First-principles data

1. TiB3 in C2/m: r²SCAN+rVV10 unit cell volume (16 atoms) 135.4 Å³
2. K4MgBi2 in R-3m: DFT (r2SCAN) unit cell volume (hexagonal axes) 1003 Å³, number of formula units Z 3
3. LaMgCo2 in Pmma: DFT-PBEsol unit cell volume 149.8 Å³, number of atoms in the cell 8
4. AuSbS in Pnma: r²SCAN+rVV10 unit cell volume 309.8 Å³, number of formula units Z 4
5. BaMgBiH in P4/nmm: hybrid DFT (HSE06) unit cell volume (Z = 2) 212.6 Å³
6. Fe2Co7Ni in P3m1: DFT-PBE unit cell volume (Z = 1) 110.3 Å³
7. LaAuO3 in R-3c: SevenNet-l3i5 (machine-learned potential) unit cell volume (hexagonal axes) 427.7 Å³, number of atoms in the cell 30, volume per atom 14.26 Å³
8. V2CSn in Ama2: DFT (r2SCAN) unit cell volume (Z = 4) 257.3 Å³
9. CaSc2I6 in P312: r²SCAN+rVV10 unit cell volume (Z = 1) 329.8 Å³
10. YC7I2 in C2/m: r²SCAN+rVV10 unit cell volume (Z = 4) 693.2 Å³, volume per atom 17.33 Å³
11. Y6MnSn2 in P-62m: DFT (r2SCAN) unit cell volume 257.8 Å³, number of formula units Z 1, volume per atom 28.64 Å³
12. ordered Sn0.375Si0.625 in P-43m: DFT-PBEsol unit cell volume (8 atoms) 200.1 Å³
13. Zr2GeO6 in Immm: SevenNet-0 (machine-learned potential) unit cell volume (18 atoms) 193.6 Å³
14. Ga5N2As2Sb in R3m: vdW-DF-cx unit cell volume (hexagonal axes, 30 atoms) 589.9 Å³
15. Li2InPaBr8 in P2/m: r²SCAN+rVV10 unit cell volume (12 atoms) 391.2 Å³, volume per atom 32.60 Å³
16. Cu2Al3 in P-3m1: DFT-PBE unit cell volume (5 atoms) 75.31 Å³
17. rock-salt BaSe in Fm-3m: HSEsol unit cell volume 282.8 Å³, number of formula units Z 4
18. Ti3N2 in Immm: r²SCAN+rVV10 unit cell volume 112.7 Å³, number of formula units Z 2
19. NaIn in Fd-3m: DFT (r2SCAN) unit cell volume (16 atoms) 392.6 Å³
20. Ce3In in Pm-3m: r²SCAN+rVV10 unit cell volume 113.6 Å³, number of atoms in the cell 4
21. Mg2Zn3O5 in Cm: MACE-MPA-0 (machine-learned potential) unit cell volume 246.1 Å³, number of formula units Z 2
22. NbV4Mn5 in P4/mmm: SevenNet-l3i5 (machine-learned potential) unit cell volume (10 atoms) 122.5 Å³, volume per atom 12.25 Å³
23. TiTaNb3 in Fmm2: MACE-MPA-0 (machine-learned potential) unit cell volume 360.8 Å³, number of formula units Z 4
24. Fe4C13O12S4 in P-1: r²SCAN+rVV10 unit cell volume (66 atoms) 1041 Å³, volume per atom 15.77 Å³
25. CdSnSTe in P2/m: DFT-PBEsol unit cell volume 201.0 Å³, number of atoms in the cell 8
26. copper gallium sulfide in Amm2: SevenNet-0+D3(BJ) (machine-learned potential) unit cell volume (32 atoms) 595.7 Å³
27. Ta5V in Cmmm: HISS unit cell volume (12 atoms) 208.9 Å³, volume per atom 17.40 Å³
28. Mo7Ir in Pm-3: DFT (LDA) unit cell volume (Z = 1) 119.7 Å³
29. BaBiS3 in Imma: DFT (r2SCAN) unit cell volume (Z = 4) 564.8 Å³
30. Rb3K3NiBr8 in R-3m: r²SCAN+U+rVV10 unit cell volume (hexagonal axes) 1695 Å³, number of formula units Z 3
31. SnGe in R-3m: DFT-PBEsol unit cell volume (hexagonal axes) 342.4 Å³, number of formula units Z 6, volume per atom 28.53 Å³
32. Mg3Rh3Ge in R-3m: optB86b-vdW unit cell volume (hexagonal axes) 338.9 Å³, number of atoms in the cell 21